First-principles data

Task: estimate the r2SCAN meta-GGA result for VFeB6 (space group P63/mmc).
Answer: volume of the unit cell 132.6 Å³ and number of atoms in the cell 16

Task: estimate the DFT (PBEsol) result for tetragonal CdCoO2 (cadmium cobalt oxide) (space group P-4m2).
Answer: volume of the unit cell (4 atoms) 53.77 Å³

Q: What does DFT (PBEsol) give for monoclinic TiVCr2N4 (titanium vanadium chromium nitride) (space group P2/m) (remark: doubtful: it relaxed to a cell whose proportions differ from the given one's by over 8%)?
A: The volume of the unit cell is 209.0 Å³ and the number of formula units Z is 3.

Task: estimate the r2SCAN meta-GGA result for AgCuPdSn (space group Pmm2).
Answer: volume of the unit cell 130.7 Å³ and number of formula units Z 2

Q: What does HSE06 hybrid DFT give for half-Heusler BiMgLi?
A: The volume of the unit cell is 310.0 Å³ and the number of formula units Z is 4.

Task: estimate the vdW-DF3-opt2 result for HfRh3 (space group Pm-3m).
Answer: volume of the unit cell (Z = 1) 60.00 Å³

Task: estimate the DFT (PBEsol) result for trigonal Pt-Ni-Ir-Al compound Pt2NiIrAl6 (space group P3m1).
Answer: volume of the unit cell 152.5 Å³, number of atoms in the cell 10 and volume per atom 15.25 Å³

Q: What does r2SCAN meta-GGA give for orthorhombic ordered Na1.75Li0.25O (space group Imm2)?
A: The volume of the unit cell is 368.1 Å³ and the number of atoms in the cell is 24.

Task: estimate the MACE-MPA-0 (machine-learned potential) result for half-Heusler MnNiSb (space group F-43m).
Answer: volume of the unit cell 207.7 Å³ and number of atoms in the cell 12

Q: What does r2SCAN+D3(BJ) give for trigonal Mg-La-Ag-Zn compound MgLaAg2Zn2 (space group P-3m1)?
A: The volume of the unit cell is 122.6 Å³ and the number of formula units Z is 1.

Task: estimate the r2SCAN+rVV10 result for orthorhombic ScAlP (scandium aluminum phosphide) (space group Pnma).
Answer: volume of the unit cell 199.1 Å³ and number of formula units Z 4

Q: What does DFT (PBEsol) give for In2AsSb (space group P-4m2)?
A: The volume of the unit cell is 124.4 Å³, the number of atoms in the cell is 4 and the volume per atom is 31.10 Å³.

Q: What does HSE06 hybrid DFT give for tetragonal Ba-Zn-Al compound BaZnAl3 (space group I4mm)?
A: The volume of the unit cell is 227.9 Å³ and the number of formula units Z is 2.

Task: estimate the r2SCAN meta-GGA result for spinel Zr2CuS4.
Answer: volume of the unit cell (Z = 8) 1126 Å³

Q: What does PET-OMat-S (machine-learned potential) give for K3TeH (space group Pm-3m)?
A: The volume of the unit cell is 156.4 Å³, the number of formula units Z is 1 and the volume per atom is 31.28 Å³.

Q: What does r2SCAN meta-GGA give for orthorhombic ordered CaGa0.25Al0.75 (space group Pmm2)?
A: The volume of the unit cell is 216.6 Å³, the number of atoms in the cell is 8 and the volume per atom is 27.08 Å³.

Task: estimate the DFT-LDA result for orthorhombic Hf-Zr-In compound HfZrIn (space group Ima2).
Answer: volume of the unit cell 254.5 Å³, number of formula units Z 4 and volume per atom 21.21 Å³

Q: What does r2SCAN meta-GGA give for Pr2AlNiO6 (space group R-3)?
A: The volume of the unit cell (hexagonal axes) is 327.2 Å³ and the number of formula units Z is 3.

Q: What does HSE06 hybrid DFT give for GaAl(BO3)2 (space group P2/c)?
A: The volume of the unit cell is 164.8 Å³ and the number of atoms in the cell is 20.

Task: estimate the HSE06 hybrid DFT result for orthorhombic RuSbAs (space group Pmn21).
Answer: volume of the unit cell (6 atoms) 112.4 Å³ and volume per atom 18.73 Å³

Task: estimate the PW91 result for Nb2O5 (space group I4/mmm).
Answer: volume of the unit cell (14 atoms) 269.8 Å³ and volume per atom 19.27 Å³

Q: What does r2SCAN meta-GGA give for orthorhombic Ir-Ga-Al compound IrGaAl2 (space group Cmcm)?
A: The volume of the unit cell (16 atoms) is 243.4 Å³.

Q: What does rev-vdW-DF2 give for ZrNF (space group Pmmn)?
A: The volume of the unit cell (6 atoms) is 78.12 Å³.

Task: estimate the DFT (PBE) result for tetragonal LiAu2Sb2 (lithium gold antimonide) (space group I4/mmm).
Answer: volume of the unit cell 256.9 Å³ and number of formula units Z 2